{"formula": "MnRu2Bi", "sg": "Fm-3m", "xc": "r²SCAN+rVV10", "unit-cell volume (16 atoms) [Å³]": 251.3}
{"formula": "TiSi2N4", "sg": "P-3m1", "xc": "r2SCAN", "volume of the unit cell [Å³]": 73.08, "number of atoms in the cell": 7}